Calculations on Cs$_{2}$SrZn$_{2}$S$_{4}$ [C2/m] with DFT (r2SCAN) yield a unit cell volume of 507.3 Å³, a number of atoms in the cell of 18 and a volume per atom of 28.18 Å³.
With r²SCAN+rVV10, we obtain for CaAuMnSi2 [I-4m2] a volume of the unit cell (10 atoms) of 180.6 Å³.
With r²SCAN+rVV10, we obtain for Sr$_{2}$Eu$_{2}$P$_{2}$O [I4/mmm] a unit cell volume of 350.0 Å³ and a number of atoms in the cell of 14.
Calculations on Al$_{3}$BP$_{3}$Sb [Pmm2] with hybrid DFT (HSE06) yield a unit cell volume (Z = 2) of 319.5 Å³ and a volume per atom of 19.97 Å³.
Calculations on Mn3Fe2Co [Cmm2] with DFT (r2SCAN) (remark: doubtful: it relaxed to a cell whose proportions differ from the given one's by over 8%) yield a cell volume of 158.4 Å³, a number of atoms in the cell of 12 and a volume per atom of 13.20 Å³.
Calculations on BaGa$_{3}$Au$_{2}$ [P$\bar{3}$m1] with PET-OMAD-S (machine-learned potential) yield a volume of the unit cell of 130.3 Å³, a number of atoms in the cell of 6 and a volume per atom of 21.71 Å³.
With optB86b-vdW, we obtain for MgTlAs [P4/nmm] a conventional cell volume of 151.3 Å³, a number of formula units Z of 2 and a volume per atom of 25.22 Å³.
Calculations on IrWO$_{5}$ [Pnma] with r²SCAN+rVV10 yield a volume of the unit cell of 403.5 Å³ and a number of atoms in the cell of 28.
With PET-OMat-S (machine-learned potential), we obtain for TaRuIrRh [Pmmm] a unit cell volume of 59.45 Å³, a number of formula units Z of 1 and a volume per atom of 14.86 Å³.
With PET-OMat-S (machine-learned potential), we obtain for RuIr$_{2}$Ge [Fm$\bar{3}$m] a cell volume of 238.8 Å³ and a number of formula units Z of 4.
With GFN1-xTB (tight binding), we obtain for Ga$_{4}$P$_{2}$AsSb [Pmm2] a unit-cell volume (8 atoms) of 194.4 Å³.
With DFT (LDA), we obtain for Pd$_{3}$Si [Pm$\bar{3}$m] a volume of the unit cell (4 atoms) of 54.35 Å³ and a volume per atom of 13.59 Å³.
Calculations on AuTl$_{3}$Bi [C2/m] with DFT (r2SCAN) yield a unit cell volume (Z = 4) of 579.4 Å³ and a volume per atom of 28.97 Å³.
Calculations on LaMgPdAg [R3m] with DFT (r2SCAN) yield a unit cell volume (hexagonal axes, Z = 3) of 275.9 Å³.
With PBEsol+D3, we obtain for RbPb$_{2}$I$_{5}$ [I4/mcm] a conventional cell volume (Z = 4) of 1195 Å³.
Calculations on La2TaNbN4O2 [Pm] with DFT (r2SCAN) yield a cell volume of 134.1 Å³ and a number of atoms in the cell of 10.
Calculations on monoclinic Ag₂SnSeSTe [#9] with DFT (r2SCAN) yield a cell volume of 683.3 Å³ and a number of atoms in the cell of 24.
Calculations on Mg$_{6}$MnN$_{5}$ [P6$_{3}$/mcm] with DFT (r2SCAN) yield a cell volume of 293.3 Å³ and a number of atoms in the cell of 24.
With PET-MAD-S 1.6 (machine-learned potential), we obtain for RuPtNi$_{2}$Si$_{4}$ [Pm] a unit cell volume (8 atoms) of 105.8 Å³.
Calculations on IrCoSi2 [P21] with DFT (r2SCAN) yield a unit cell volume (Z = 2) of 95.99 Å³ and a volume per atom of 12.00 Å³.
With DFT (r2SCAN), we obtain for Au$_{3}$Zn$_{5}$ [C2/m] a volume of the unit cell of 506.2 Å³, a number of formula units Z of 4 and a volume per atom of 15.82 Å³.
Calculations on WV$_{2}$C$_{2}$ [R$\bar{3}$m] with SevenNet-l3i5 (machine-learned potential) yield a volume of the conventional unit cell (hexagonal axes) of 166.5 Å³ and a number of formula units Z of 3.
Calculations on InSb with DFT-PBE yield a conventional cell volume of 291.9 Å³ and a number of atoms in the cell of 8.
With DFT (r2SCAN), we obtain for Li2BeSiS4 [P-42m] a cell volume (8 atoms) of 140.6 Å³.